Computed values

La₃MnInS₇ in P6₃
functional: r2SCAN meta-GGA
electron density of states mass: 8.1 m_e
effective density of conduction states at 300 K: 5.8e+20 per cm³
distance to the next conduction band of its spin: 0.00 eV
hole mass: 3.4 m_e
hole density of states mass: 5.3 m_e
effective density of valence states at 300 K: 3e+20 per cm³

Rb₃LaEr₂Te₆ in C2/m
functional: HSE06 hybrid DFT
remark: 4f levels left out
computed band gap: 2.1 eV

M-type GdTaO₄, point defect Ti_Ta, substituted fraction x = 1/4
functional: HSE06 hybrid DFT
remark: doubtful: it includes the strain energy of another functional's geometry
substitution energy: 2.9 eV

CaIn₂Sb in P4/mmm, under an applied pressure of 4.5 GPa
functional: WC
density of states within about 0.2 eV of the Fermi level: 0.437 states/eV per atom

Sr2O(OH)2 in P-3m1
functional: r2SCAN+rVV10
energy above hull: 47 meV/atom
cohesive energy: 4.70 eV/atom
density: 3.75 g/cm³

Cs₂V₅O₁₃ in I4mm
functional: r2SCAN+U
vibrational free energy (50 K): 69 meV/atom
vibrational free energy (100 K): 66 meV/atom
vibrational free energy (200 K): 51 meV/atom
vibrational free energy (298 K): 29 meV/atom
vibrational free energy (600 K): -74 meV/atom
vibrational free energy (1000 K): -264 meV/atom

CoRh₂Pd in I4̄m2
functional: AM05
density of states within about 0.2 eV of the Fermi level: 1.707 states/eV per atom
mean Fermi velocity: 2.427 10⁵ m/s
spin polarisation near the Fermi level: -15.64 %
largest spin moment on one atom: 1.942 μB

Ba₂Ca₆Rh in Fm3̄m
functional: r2SCAN meta-GGA
nearest neighbours (Ca–Rh): 2.79 Å
nearest neighbours (Ba–Ca): 4.09 Å

CaNi₂Zn₂ in I4/mmm
functional: r2SCAN meta-GGA
electrons per atom (filled shells, Ni 3d): 9.1
band centre from the Fermi level (filled shells, Ni 3d): -1.51 eV
electrons per atom (filled shells, Zn 3d): 10
band centre from the Fermi level (filled shells, Zn 3d): -7.21 eV

YVFe₄ in F4̄3m
functional: r2SCAN meta-GGA
mean Bader basin volume (Y): 14.0 Å³
mean Bader basin volume (V): 14.1 Å³
mean Bader basin volume (Fe): 15.2 Å³

BaMgPd₂Zn₂ in P3̄m1
functional: r2SCAN meta-GGA
volume: 22 Å³/atom

MoVS2Se2 in P-6m2
functional: rVV10
remark: without LO-TO splitting
top optical phonon: 383 cm-1

CoNi(011̄2) slab in R3̄m
functional: r2SCAN meta-GGA
surface energy: 2.2 J/m2

C₄H₁₆Cl₆N₂Pt in Immm, -2.4% strain along [100], no Poisson relaxation
functional: r2SCAN+rVV10
remark: doubtful
mean electron mass: 1.47 m_e

BiSc₆S₄ in Cmcm
functional: r2SCAN meta-GGA
unscreened plasma energy of free electrons: 2.50 eV
least unscreened plasma energy over polarisations: 1.91 eV
lowest plasmon: 18.42 eV
plasmonic quality −ε1/ε2 at 633 nm: 0.80
sunlight absorbed by an opaque piece: 43 %
daylight through a 10 nm film: 50 %

BiSnBS4 in P21, electrons
functional: HSE06 with spin–orbit coupling
Seebeck coefficient at 300 K (doping 1e+18 per cm³): -653 μV/K
Seebeck coefficient at 300 K (doping 1e+19 per cm³): -455 μV/K
Seebeck coefficient at 300 K (doping 1e+20 per cm³): -261 μV/K
Seebeck coefficient at 300 K (doping 1e+21 per cm³): -93 μV/K